Calculated properties

- BaSrPd₂P₂ (space group P-3m1, trigonal): HSE unit cell volume 138.8 Å³, number of formula units Z 1, volume per atom 23.13 Å³